PBE run on Sn3TiBa4O12 (Im-3m) finished: unit cell volume = 571.7 Å³, number of formula units Z = 2
r²SCAN+rVV10 run on SnSrS3 (Pnma) finished: cell volume (Z = 4) = 452.4 Å³
PBE run on La3Ni13C2 (P6/mmm) finished: cell volume (Z = 1) = 240.5 Å³
r²SCAN run on HfCuRbS3 (Cmcm) finished: unit-cell volume (24 atoms) = 538.6 Å³
rev-vdW-DF2 run on AlTeF (P-1) finished: cell volume V = 136.7 Å³, number of formula units Z = 2, volume per atom = 22.79 Å³
PBEsol run on BSb (P4_2/mnm) finished: unit-cell volume (8 atoms) = 151.3 Å³
r²SCAN run on SnRhSr (P4/nmm) finished: volume of the conventional unit cell (6 atoms) = 155.2 Å³
r²SCAN+rVV10 run on SnPtAc (I4_1md) finished: unit cell volume (12 atoms) = 330.5 Å³
PBEsol run on Mn2SSe (P3m1) (remark: not the ground state) finished: conventional cell volume = 91.64 Å³, number of formula units Z = 1, volume per atom = 22.91 Å³
PBEsol run on ScInN2 (P-6m2) finished: unit cell volume = 55.76 Å³, number of formula units Z = 1
r²SCAN run on TiHfSr4O8 (P4/mbm) finished: volume of the conventional unit cell = 401.8 Å³, number of formula units Z = 2
PBEsol run on In2Pd4La (I4/mmm) finished: conventional cell volume (14 atoms) = 262.6 Å³